Simulation summary

Pd5AlSb (P4/mmm) | r2SCAN meta-GGA | zz component of the Al electric-field-gradient tensor in its principal axis system: -0.32 ×10²¹ V/m² | Al-site field-gradient asymmetry parameter: 0.00 | magnitude of C_Q(Al): 1.15 MHz | Al NQR frequency ν_NQR (highest line): 0.345 MHz | zz component of the Sb electric-field-gradient tensor in its principal axis system: -7.18 ×10²¹ V/m² | Sb-site field-gradient asymmetry parameter: 0.00
Cr3Ga deposited on zinc oxide (10-10) | r2SCAN meta-GGA | interfacial energy σ: 1.40 J/m²
Fe2GeO5 (P-1) | r2SCAN+U | hole effective density of states (Nv) at 300 K: 1.2e+20 per cm³ | ΔE to next VB (same spin): 0.00 eV | absolute VBM↑–VBM↓ separation: 0.16 eV
Co4Rh5 (I4/mmm) | r2SCAN with spin–orbit coupling | MAE per unit volume: -1.05 MJ/m³ | magnetocrystalline energy: -0.19 meV per magnetic atom | spin-only saturation magnetization μ₀M_s: 1.23 T
ordered Mg0.75Zn0.25O (P4/mmm), Al_Mg defect, Wyckoff 1a (0, 0, 0), at the chemical potential limit that most favors the defect | r2SCAN with HSE06 band edges | formation energy (E_F = E_g/2): 0.19 eV
Rb2Na3InI6 (C2/m) | r2SCAN+rVV10 | average Bader charge of Rb: 0.81 e | average Bader charge of Na: 0.87 e | average Bader charge of In: 0.63 e | average Bader charge of I: -0.81 e
CoNi2Ga3 (P4/mmm) | r2SCAN meta-GGA | shear elastic modulus: 65.5 GPa | tensile modulus: 175 GPa | Poisson's ratio: 0.33 | density ρ: 8.98 g/cm^3 | bulk modulus under hydrostatic loading: 176 GPa | universal elastic anisotropy (A_U): 1.9
rhombohedral lanthanum aluminate (10-14) with a C-type praseodymium(III) oxide (110) overlayer | r2SCAN+rVV10 | ideal work of separation (W_sep): 2.09 J/m² | shortest interatomic distance across the interface: 1.88 angstrom | interface dipole Δ: -1.86 eV
YNbN2 (P63/mmc) | r2SCAN meta-GGA (remark: may be too low, without LO-TO splitting) | max. phonon frequency: 672 1/cm
InIrO4 (P2/c) | r2SCAN meta-GGA | total DOS at the Fermi energy calculated with SOC: 0.31 per eV per atom
quartz-type GeO2, Hf_Ge-P_Ge complex | HSE06 hybrid DFT | pair binding energy (Fermi level at the host's own trapped hole's level, energy released on pairing): 0.19 eV | pair binding energy (E_F = E_v + E_g/2, energy released on pairing): 0.36 eV | pair binding energy (neutral pair from neutral constituents, energy released on pairing): 0.36 eV
HgCo(SCN)4 (I-4) | r2SCAN meta-GGA | max. phonon frequency: 2198 1/cm | highest long-wavelength LO phonon frequency ω_LO: 2193 1/cm | average phonon frequency ⟨ω⟩: 464 1/cm | Debye temperature from the mean phonon frequency: 891 K | largest gap in the vibrational density of states (VDOS): 1318 1/cm | ZPE: 86.4 meV per atom